DFT results

Q: What does PBE0 give for BiVO$_8$Se$_2$ (space group P2$_1$/c)?
A: The theoretical min. direct gap is 4.76 eV.

Q: What does r2SCAN+rVV10 give for Al$_2$Ba$_3$P$_4$ (space group C2/c)?
A: The E$_{hull}$ is 12 meV/atom, the E$_{coh}$ is 4.33 eV/atom and the crystal density is 3.94 g cm⁻³.
As measured, Al2Ba3P4 (orthorhombic) has a density of 4.042 g/cm³ (200 K, X-ray density).

Q: What does r2SCAN+rVV10 give for Br5 Ce4 Mn1 (space group C2/m)?
A: The E$_{form}$ is -1.42 eV/atom.

Q: What does PET-OMAD-S (machine-learned potential) give for Ca2PtAu5Al4 (space group Cmmm)?
A: The E$_{form}$ is -0.63 eV/atom.